compound & symmetry & functional & remark & result \\
\hline
CuPrO₂ & R-3m, rhombohedral & hybrid DFT (HSE06) & 4f levels left out & theoretical direct band gap 3.81 eV \\
Ca2Al3O6F & P-1 & hybrid DFT (HSE06) & - & theoretical direct band gap 6.32 eV; theoretical band gap in the presence of spin-orbit coupling 6.31 eV \\